First-principles data

rVV10 gives SrGe₂P₂ in C2/m a mean atomic volume of 23.4 Å^3/atom.